Computed values

* tetragonal Sn8GeC7 in P-4: DFT (PBEsol) unit cell volume (Z = 1) 320.0 Å³
* MgZn2Ga2O6 in Cm: MACE-MPA-0+D3(BJ) (machine-learned potential) volume of the unit cell (Z = 2) 249.0 Å³
* InGaS2 in I4/mcm: hybrid DFT (HSE06) unit cell volume 371.3 Å³, number of formula units Z 4
* tetragonal Fe2CoPt4Cu in P4mm: DFT (r2SCAN) cell volume V 109.2 Å³, number of atoms in the cell 8
* orthorhombic PdPt6Ni5 in Immm: DFT (PBEsol) conventional cell volume (Z = 2) 315.9 Å³, volume per atom 13.16 Å³
* HfOTe in P4/nmm: DFT (r2SCAN) unit-cell volume 121.9 Å³, number of atoms in the cell 6, volume per atom 20.32 Å³
* LaBiO4 in I41/a: DFT-LDA volume of the unit cell 341.8 Å³, number of formula units Z 4, volume per atom 14.24 Å³
* layered perovskite K2SrTa2O7: hybrid DFT (HSE06) volume of the conventional unit cell 345.4 Å³, number of atoms in the cell 24
* orthorhombic KBiThS4 in Cmc21: r2SCAN+rVV10 conventional cell volume (28 atoms) 773.6 Å³
* rhombohedral Cd2Zn5S5Te2 in R3m: hybrid DFT (HSE06) unit cell volume (hexagonal axes, 42 atoms) 1009 Å³
* orthorhombic Ru2NiAl3 in Pmmm: DFT (PBE) conventional cell volume 157.1 Å³, number of formula units Z 2
* MgCu2Sn in Fm-3m: DFT (r2SCAN) unit cell volume (Z = 4) 254.1 Å³
* monoclinic Na2CdSnS4 in C2: revPBE volume of the unit cell 460.6 Å³, number of formula units Z 2
* monoclinic YSc4In2N7 in Cm: DFT (PBEsol) volume of the unit cell (Z = 2) 337.2 Å³
* monoclinic GeTa2O6 in Cc: DFT (r2SCAN) volume of the unit cell 455.4 Å³, number of formula units Z 4
* rhombohedral Ti2W3 in R-3m: EAM (force field) unit cell volume (hexagonal axes, Z = 3) 251.2 Å³
* monoclinic ScInN2 in C2/m: SevenNet-l3i5 (machine-learned potential) unit cell volume 197.4 Å³, number of formula units Z 4
* La3Ir2Ge3 in Cmcm: DFT (r2SCAN) volume of the unit cell 738.2 Å³, number of formula units Z 4
* tetragonal K2S in P42/mnm: OFR2 volume of the unit cell (6 atoms) 236.6 Å³, volume per atom 39.43 Å³
* monoclinic LiScPt in P21/m: r2SCAN+SOC volume of the conventional unit cell 101.3 Å³, number of atoms in the cell 6
* tetragonal Al2TeSe4 in I4/m: MS-B86bl unit-cell volume (Z = 2) 400.7 Å³, volume per atom 28.62 Å³
* Si2N2O in Cmc21: MACE-MPA-0 (machine-learned potential) unit cell volume 243.9 Å³, number of atoms in the cell 20, volume per atom 12.20 Å³
* cubic Xe in Im-3m: r2SCAN+D3(BJ) volume of the unit cell 125.8 Å³, number of atoms in the cell 2, volume per atom 62.89 Å³
* NiCuSn2 in Pmma: DFT (PBEsol) cell volume 139.5 Å³, number of formula units Z 2, volume per atom 17.43 Å³
* monoclinic Hg3SSe2 in Cc: DFT (PBEsol) unit cell volume (Z = 4) 662.9 Å³
* tetragonal EuNiGe3 in I4mm: MACE-MPA-0 (machine-learned potential) cell volume V (10 atoms) 190.5 Å³, volume per atom 19.05 Å³
* NbPd2Pt5 in I4/mmm: DFT (r2SCAN) cell volume V (Z = 2) 246.6 Å³
* monoclinic Y2ZrGeSe6 in C2/m: r2SCAN+rVV10 conventional cell volume (20 atoms) 540.8 Å³
* HfAl4GeSb in Amm2: DFT (r2SCAN) unit cell volume 3246 Å³, number of atoms in the cell 154
* monoclinic KAgSe2 in P21/c: r2SCAN+rVV10 unit cell volume (Z = 4) 448.8 Å³
* zircon-type TaBO4: DFT (r2SCAN) volume of the unit cell (24 atoms) 212.2 Å³
* beta-InSe in P63/mmc: PET-OMat-S+D3(BJ) (machine-learned potential) unit cell volume 236.3 Å³, number of formula units Z 4